{"compound": "LaRh(010) on top of RuAl(110)", "method": "r2SCAN+rVV10", "interface separation energy [J/m^2]": 2.85, "shortest interfacial contact distance [angstrom]": 2.43, "ΔΦ (film relative to the substrate) [eV]": -1.86}
{"compound": "RbCeCl4", "space_group": "Pnma", "method": "r2SCAN+U", "saturation magnetization [T]": 0.070}
{"compound": "IrGe4(10-11) contact to Ba3P4(100)", "method": "r2SCAN+rVV10 with HSE06 band edges", "remark": "this method failed a lab check: a barrier's change between two metals on one substrate", "n-SBH [eV]": 0.562, "p-SBH [eV]": 0.508}
{"compound": "TmRuB2", "space_group": "Pnma", "method": "r2SCAN meta-GGA", "ε2^inter(3 eV)": 13, "ε2^inter(5 eV)": 10}
{"compound": "AlN", "system": "temperature: 300", "method": "Boltzmann equation in r2SCAN", "average κL (r2SCAN, 300 K) [W/m·K]": 336.8, "r2SCAN BTE phonon thermal conductivity κph in the direction of poorest heat conduction at 300 K [W/m·K]": 311.55, "κL,max/κL,min at 300 K (r2SCAN, BTE)": 1.12, "mean relative spectral width of the phonon modes at 300 K from Boltzmann transport theory at the r²SCAN level [%]": 0.19, "relative coherence contribution to the lattice thermal conductivity at 300 K (BTE, r2SCAN) [%]": 0.03, "observed": "thermal conductivity = 2.85 W/(cm K) (2H)"}
{"compound": "AgBi4F13", "space_group": "I-4", "system": "interstitial Bi", "method": "HSE06 hybrid DFT", "remark": "further charges may be stable", "(2+/3+) defect level above the top of the valence band [eV]": 3.10, "(2+/3+) defect level below the bottom of the conduction band [eV]": 2.57, "(+/2+) defect level above the top of the valence band [eV]": 3.15, "(+/2+) defect level below the bottom of the conduction band [eV]": 2.51, "(3−/+) defect level above the top of the valence band [eV]": 3.84, "(3−/+) defect level below the bottom of the conduction band [eV]": 1.83}
{"compound": "RbMgCuSe2", "space_group": "Cmme", "method": "DFT (PBEsol)", "remark": "without LO-TO splitting", "top zone-centre optical mode [cm^-1]": 337}
{"compound": "Ti3VSe8", "space_group": "R-3m", "method": "r2SCAN+rVV10", "Ti 3d contribution to N(EF) in states per eV per Ti atom": 0.32, "V 3d contribution to N(EF) in states per eV per V atom": 1.41, "Se 4p contribution to N(EF) in states per eV per Se atom": 0.18}